compound  space group  method  result
zinc-blende InP  F-43m  GGA-PBE  unit-cell volume 211.6 Å³; number of atoms in the cell 8
tetragonal titanium dodecaberyllide  -  LAK  conventional cell volume (Z = 2) 224.1 Å³